Simulation summary

| Crystal | Space group | Functional | Result |
|---|---|---|---|
| Nb$_4$InAlC$_2$ | #187 | r2SCAN | energy above the ground-state hull 6 meV/atom; atomization energy per atom 6.42 eV atom⁻¹; D(E$_F$) 0.44 per eV per atom; bare linear specific-heat coefficient γ$_b$ 8.32 mJ/(mol K²); D$_{calc}$ 7.34 g/cc |
| U$_2$Ni$_3$PtSi$_4$ | #115 | r2SCAN | energy above the ground-state hull 2 meV/atom; atomization energy per atom 5.69 eV atom⁻¹; D(E$_F$) 0.65 per eV per atom; bare linear specific-heat coefficient γ$_b$ 15.2 mJ/(mol K²); D$_{calc}$ 10.31 g/cc; ΔE$_f$ with SOC -0.775 eV atom⁻¹ |